## GeO6SeSr (space group P312), at 300 kelvin
r2SCAN meta-GGA results
phonon frequency at which cumulative κ_lat reaches 50% of the total: 85 1/cm
phonon frequency at which cumulative κ_lat reaches 90% of the total: 228 1/cm

## Ta5B6 (space group Cmmm), at 300 K
r2SCAN meta-GGA results
phonon frequency at which cumulative κ_lat reaches 50% of the total: 127 1/cm
phonon frequency at which cumulative κ_lat reaches 90% of the total: 184 1/cm

## AgAlGeSe4 (space group I-4), at 300 kelvin
r2SCAN+rVV10 results
phonon frequency at which cumulative κ_lat reaches 50% of the total: 24 1/cm
phonon frequency at which cumulative κ_lat reaches 90% of the total: 68 1/cm

## MgMnO4Sn (space group Imma), at 600 kelvin
r2SCAN+U results
phonon frequency at which cumulative κ_lat reaches 50% of the total: 63 1/cm
phonon frequency at which cumulative κ_lat reaches 90% of the total: 155 1/cm

## Ba3MnO9Sn2 (space group P-3m1), at 600 kelvin
r2SCAN+U results
phonon frequency at which cumulative κ_lat reaches 50% of the total: 64 1/cm
phonon frequency at which cumulative κ_lat reaches 90% of the total: 216 1/cm

## CsB3O5 (space group P212121), at 300 K
r2SCAN meta-GGA results
phonon frequency at which cumulative κ_lat reaches 50% of the total: 133 1/cm
phonon frequency at which cumulative κ_lat reaches 90% of the total: 589 1/cm

## MnN3Sr2 (space group Cmce), at 300 kelvin
r2SCAN meta-GGA results
phonon frequency at which cumulative κ_lat reaches 50% of the total: 59 1/cm
phonon frequency at which cumulative κ_lat reaches 90% of the total: 282 1/cm

## AsCoIrO6 (space group P-31c), at 600 kelvin
r2SCAN+U results
phonon frequency at which cumulative κ_lat reaches 50% of the total: 69 1/cm
phonon frequency at which cumulative κ_lat reaches 90% of the total: 183 1/cm

## AgBa2O8P2 (space group C2/m), at 600 kelvin
r2SCAN meta-GGA results
phonon frequency at which cumulative κ_lat reaches 50% of the total: 44 1/cm
phonon frequency at which cumulative κ_lat reaches 90% of the total: 134 1/cm

## Ba3Al2S6 (space group C2/c), at 300 K
r2SCAN+rVV10 results
phonon frequency at which cumulative κ_lat reaches 50% of the total: 32 1/cm
phonon frequency at which cumulative κ_lat reaches 90% of the total: 98 1/cm

## InNOZn (space group Pmc21), at 300 kelvin
r2SCAN meta-GGA results
phonon frequency at which cumulative κ_lat reaches 50% of the total: 62 1/cm
phonon frequency at which cumulative κ_lat reaches 90% of the total: 135 1/cm

## AlCsF6Pd (space group Pnma), at 300 kelvin
r2SCAN meta-GGA results
phonon frequency at which cumulative κ_lat reaches 50% of the total: 140 1/cm
phonon frequency at which cumulative κ_lat reaches 90% of the total: 536 1/cm